First-principles data

Compound	Space group	Method	DOS(EF) [per eV per atom]
PuRh3	Pm-3m	r2SCAN	0.83
RhSnIrO₆	P4₂nm	r2SCAN	0.15
Mn3Au7	C2/m	r2SCAN	0.37
Sr₂CaPd	Cmcm	r2SCAN	0.51
AgSe₃	I4/mmm	r2SCAN	0.23
Ca2Ga2Al5	P4/mmm	r2SCAN	0.31
ScHf₅Co₆	Immm	r2SCAN	0.36
ScRh₆Ga₅	Cmmm	r2SCAN	0.31
Nb2CS MAX phase	P63/mmc	r2SCAN	0.44
CaAlSn	Pnma	r2SCAN	0.39
Y₆Ru₅Zn	Cmmm	r2SCAN	0.49
CeCoSnH₂	P6₃/mmc	r2SCAN	0.74